Mn3Fe2Ga in I41md by r2SCAN meta-GGA => energy of formation -0.05 eV per atom
B1 ScSb by DFT (PBE) => density of states within about 0.2 eV of the Fermi level 0.180 states/eV per atom, mean Fermi velocity 6.874 10⁵ m/s